crystal	space group	case	method	remark	result
tetragonal Ga<sub>2</sub>STe<sub>2</sub>	I4<sub>1</sub>md, No. 109	-	DFT (r2SCAN)	-	CBM effective mass 0.43 m0
Mo2Ga2C	P63/mmc	neutral Mo vacancy, Mo-rich	DFT (r2SCAN)	-	formation energy without structural relaxation 2.10 eV; net moment change 0.0 μB
B2 thallium chloride (110) covered by cubic zinc sulfide (110)	-	-	r²SCAN+rVV10	-	ideal work of separation 0.604 J/m²; shortest interatomic distance across the interface 2.45 angstrom; interface dipole potential step ΔV 1.32 eV
orthorhombic calcium gold tin sulfide (CaAu<sub>2</sub>SnS<sub>4</sub>)	I222, No. 23	conduction electrons	HSE06+SOC	-	thermoelectric power at 600 K and a carrier density of 1e+18 cm⁻³ -484 μV K⁻¹; thermoelectric power at 600 K and a carrier density of 1e+19 cm⁻³ -289 μV K⁻¹; thermoelectric power at 600 K and a carrier density of 1e+20 cm⁻³ -116 μV K⁻¹; thermoelectric power at 600 K and a carrier density of 1e+21 cm⁻³ -33 μV K⁻¹
Ba2GaSbS5	Cmc21	-	r²SCAN+rVV10	-	energy above hull (E<sub>hull</sub>) 49 meV/atom; energy of cohesion 4.33 eV per atom; mass per unit volume 4.44 g/cm3; E<sub>form</sub> (SOC) -1.478 eV per atom
tetragonal Be<sub>2</sub>SiC<sub>2</sub>	P-4m2, No. 115	point defect H<sub>i</sub>	DFT (r2SCAN)	-	H binding energy (one added atom) -1.86 eV; effective volume of one added hydrogen atom 2.6 Å3; M<sub>tot</sub>(host cell + one H atom) − M<sub>tot</sub>(host cell) 0.00 μB
Mn2AsO2(PO4)	Pnma	-	r²SCAN+U	-	highest magnetic moment on any atom 4.10 μB; J<sub>s</sub> 0.00 T; E(lowest non-FM order) − E(FM) -6 meV per magnetic atom
orthorhombic La<sub>2</sub>MgGa<sub>3</sub> intermetallic	Fmmm, No. 69	-	DFT (r2SCAN)	-	mass per unit volume 5.68 g/cm3
monoclinic Sc<sub>4</sub>Ti<sub>2</sub>C<sub>3</sub>S<sub>3</sub>	C2/c, No. 15	-	DFT (r2SCAN)	-	V/N 14.3 Å³/atom
tetragonal Y<sub>5</sub>InGa<sub>2</sub> intermetallic	I4/mcm, No. 140	-	DFT (r2SCAN)	-	In-site V<sub>zz</sub> 2.35 ×10²¹ V/m²; electric field gradient asymmetry η at the indium nucleus 0.00; abs(C<sub>Q</sub>) for In 43.8 MHz; highest zero-field quadrupole resonance frequency of the In nuclei 7.31 MHz; Ga-site V<sub>zz</sub> 4.99 ×10²¹ V/m²; electric field gradient asymmetry η at the gallium nucleus 0.41
MgAlBF8	Cm	-	r²SCAN+D3(BJ)	doubtful	excess enthalpy over a mechanical mixture of C2/m MgB<sub>2</sub>F<sub>8</sub> and C2/m MgAl<sub>2</sub>F<sub>8</sub> 9.573 meV/atom
trigonal K<sub>2</sub>ZrAs<sub>2</sub>S<sub>6</sub>	P-3, No. 147	-	r²SCAN+rVV10 shifted to the HSE06 gap	-	real part of the refractive index at 589 nm with the electric field perpendicular to c 3.00; refractive index n in the crystallographic c direction at λ = 589 nm 2.38